{"formula": "Ba2PdAuP2", "sg": "P-6m2", "xc": "hybrid DFT (HSE06)", "V/N [A^3/atom]": 25.0}
{"formula": "orthorhombic Fe-Pd-Pt compound FePd5Pt6", "sg": "Cmmm", "xc": "r2SCAN with spin–orbit coupling", "magnetocrystalline anisotropy constant [MJ/m³]": 3.81, "magnetic hardness parameter": 4.73, "upper limit of the energy product [kJ/m³]": 43, "μ₀M_spin [T]": 0.46}
{"formula": "hexagonal zirconium telluride (Zr2Te)", "sg": "P-62m", "xc": "DFT (r2SCAN)", "formation energy per atom [eV per atom]": -0.63}
{"formula": "cubic Pa15GeN16", "sg": "Im-3m", "xc": "DFT (PBEsol)", "magnetic moment [Bohr magnetons per atom]": 0.00}
{"formula": "orthorhombic B3AlSb3As", "sg": "Pmm2", "xc": "DFT (r2SCAN)", "density [g/cm3]": 5.326, "nearest-neighbor distance averaged over all atoms [Å]": 2.285, "a-axis lattice constant [Å]": 3.770, "unit-cell edge length b [Å]": 3.785, "lattice constant c [Å]": 10.91, "Sb-site bond distance averaged over the first neighbor shell [Å]": 2.293}
{"formula": "monoclinic CaLaMnCrO6", "sg": "Pc", "xc": "r2SCAN+U", "elastic stiffness constant C44 [GPa]": 108, "elastic stiffness constant C55 [GPa]": 106, "elastic stiffness constant C66 [GPa]": 108, "elastic stiffness constant C15 [GPa]": -0.9, "elastic stiffness constant C25 [GPa]": 1.7, "elastic stiffness constant C35 [GPa]": -2.5}
{"formula": "orthorhombic MgSe2O5", "sg": "Pbcn", "case": "Pm(Mg) defect", "xc": "hybrid DFT (HSE06)", "remark": "4f levels left out", "(−/+) defect level above the top of the valence band [eV]": 3.09, "(−/+) defect level below the bottom of the conduction band [eV]": 1.31}
{"formula": "GdZnAlGe2", "sg": "P3m1", "xc": "DFT (PBEsol)", "shear modulus [GPa]": 38, "E [GPa]": 97}